compound  space group  method  remark  result
monoclinic KBPO4F  Cc  r²SCAN  signs depend on the cell's orientation  piezoelectric charge constant (d11) 0.1 pC/N; piezoelectric charge constant (d12) 0.7 pC/N; piezoelectric charge constant (d13) -0.1 pC/N; piezoelectric charge constant (d15) 3.8 pC/N; piezoelectric charge constant (d24) 1.5 pC/N; piezoelectric charge constant (d26) 3.0 pC/N
tetragonal La5InSe8 (lanthanum indium selenide)  I-4  r²SCAN+rVV10 and r²SCAN  signs depend on the cell's orientation  piezoelectric charge constant (d14) -13.6 pC/N; piezoelectric charge constant (d15) -9.8 pC/N; piezoelectric charge constant (d31) 0.9 pC/N; piezoelectric charge constant (d36) -15.0 pC/N
orthorhombic SrCa(CO3)2  Pmc2_1  r²SCAN  signs depend on the cell's orientation  piezoelectric charge constant (d15) 6.5 pC/N; piezoelectric charge constant (d24) 3.2 pC/N; piezoelectric charge constant (d31) 2.9 pC/N; piezoelectric charge constant (d32) 2.9 pC/N; piezoelectric charge constant (d33) -4.7 pC/N
monoclinic Ga2AlAsSe3  Cm  r²SCAN+rVV10 and r²SCAN  signs depend on the cell's orientation  piezoelectric charge constant (d31) 0.6 pC/N; piezoelectric charge constant (d32) 1.0 pC/N; piezoelectric charge constant (d33) -0.5 pC/N; piezoelectric charge constant (d35) -0.8 pC/N
huntite-type yttrium chromium borate  -  r²SCAN+U and HSE06  signs depend on the cell's orientation  piezoelectric charge constant (d11) 5.7 pC/N; piezoelectric charge constant (d14) -12.1 pC/N
tetragonal AuAsO4  I-4  r²SCAN  signs depend on the cell's orientation  piezoelectric charge constant (d14) 1.5 pC/N; piezoelectric charge constant (d15) 7.4 pC/N; piezoelectric charge constant (d31) 0.9 pC/N; piezoelectric charge constant (d36) 9.1 pC/N
monoclinic Na2MgSiO4  Pc  r²SCAN  signs depend on the cell's orientation  piezoelectric charge constant (d31) 0.2 pC/N; piezoelectric charge constant (d32) -0.7 pC/N; piezoelectric charge constant (d33) 0.4 pC/N; piezoelectric charge constant (d35) 6.1 pC/N
monoclinic SrSi7N10  Pc  r²SCAN  signs depend on the cell's orientation  piezoelectric charge constant (d11) -0.1 pC/N; piezoelectric charge constant (d12) 1.6 pC/N; piezoelectric charge constant (d13) 0.9 pC/N; piezoelectric charge constant (d15) 2.6 pC/N; piezoelectric charge constant (d24) 1.0 pC/N; piezoelectric charge constant (d26) 0.5 pC/N
triclinic FeGe4P4  P1  r²SCAN  signs depend on the cell's orientation  piezoelectric charge constant (d21) -0.3 pC/N; piezoelectric charge constant (d22) 1.1 pC/N; piezoelectric charge constant (d23) 0.2 pC/N; piezoelectric charge constant (d24) -0.1 pC/N; piezoelectric charge constant (d25) 0.6 pC/N; piezoelectric charge constant (d26) 0.7 pC/N
tetragonal Ba2Ca2SbAsO  I4mm  r²SCAN+rVV10 and r²SCAN  signs depend on the cell's orientation  piezoelectric charge constant (d15) 0.2 pC/N; piezoelectric charge constant (d31) -2.2 pC/N; piezoelectric charge constant (d33) 5.2 pC/N
CdZnS2  Pmn21  r²SCAN  signs depend on the cell's orientation  piezoelectric charge constant (d15) 6.7 pC/N; piezoelectric charge constant (d24) 7.6 pC/N; piezoelectric charge constant (d31) 2.6 pC/N; piezoelectric charge constant (d32) 3.3 pC/N; piezoelectric charge constant (d33) -6.1 pC/N
triclinic AgTiMoO6 (silver titanium molybdenum oxide)  P1  r²SCAN and HSE06  signs depend on the cell's orientation  piezoelectric charge constant (d31) -1.7 pC/N; piezoelectric charge constant (d32) 0.1 pC/N; piezoelectric charge constant (d33) -1.3 pC/N; piezoelectric charge constant (d34) -4.0 pC/N; piezoelectric charge constant (d35) -7.7 pC/N; piezoelectric charge constant (d36) 14.4 pC/N